First-principles data

According to r2SCAN+rVV10, Ag2CdSiTe2Se2 (Fmm2) (at 300 K) has a third-order anharmonic force in classically sampled thermal configurations as a percent of the harmonic force of 23, a % of heat-carrying phonon scattering from 4ph processes of 31 and a Wigner coherence term as a percentage of total κ<sub>L</sub> of 26.

According to r2SCAN+rVV10, Ba<sub>2</sub>Ge<sub>2</sub>Se<sub>5</sub> (Pnma, no. 62) (at 600 K) has a third-order anharmonic force in classically sampled thermal configurations as a percent of the harmonic force of 29, a % of heat-carrying phonon scattering from 4ph processes of 12 and a Wigner coherence term as a percentage of total κ<sub>L</sub> of 29.